Simulation summary

According to r2SCAN+U+rVV10, Rb2TlCrBr6 [P21/c, no. 14] has a magnitude of ms(Cr) with SOC of 2.95 μ_B.
At the r2SCAN+U level, Cs3NpCl6 [C2/m, no. 12] shows a magnitude of ms(Np) with SOC of 3.57 μ_B and a total spin magnetization with SOC of 3.88 μB per formula unit.
At the r2SCAN+U+rVV10 level, Cs2TiI5 [I4mm, no. 107] shows a magnitude of ms(Ti) with SOC of 0.92 μ_B.
At the r2SCAN+U level, Bi6FeNb3O18 [P1, no. 1] shows a magnitude of ms(Fe) with SOC of 3.87 μ_B.
At the r2SCAN+U+rVV10 level, CsSrVI6 [C2, no. 5] shows a magnitude of ms(V) with SOC of 2.02 μ_B and a total spin magnetization with SOC of 2.01 μB per formula unit.
According to r2SCAN+rVV10, TlCuPuSeS2 [P21/m] has a magnitude of ms(Pu) with SOC of 4.04 μ_B and a total spin magnetization with SOC of 3.86 μB per formula unit.
According to r2SCAN meta-GGA, YbNi [Pnma, no. 62] has a magnitude of ms(Yb) with SOC of 0.17 μ_B.
At the r2SCAN meta-GGA level, WMn2B [Cmcm, no. 63] shows a magnitude of ms(Mn) with SOC of 1.85 μ_B.
According to r2SCAN+U, NiPtF6 [R-3, no. 148] has a magnitude of ms(Ni) with SOC of 1.74 μ_B and a total spin magnetization with SOC of 1.99 μB per formula unit.
According to r2SCAN+U+rVV10, NaTlNiCl6 [P-31c, no. 163] has a magnitude of ms(Ni) with SOC of 1.68 μ_B and a total spin magnetization with SOC of 2.00 μB per formula unit.
At the r2SCAN meta-GGA level, Sr2TiPt4Sn3 [P-4m2, no. 115] shows a magnitude of ms(Ti) with SOC of 0.82 μ_B.
According to r2SCAN+U, iron orthotantalate [Pbcn, no. 60] has a magnitude of ms(Fe) with SOC of 4.02 μ_B.